VCuPd2 [F222] by r²SCAN (remark: doubtful: the cell and its end members may not have kept one structure) -> alloy formation enthalpy from the I4/mmm parent compounds VPd3 and VCu3 -69.65 meV/atom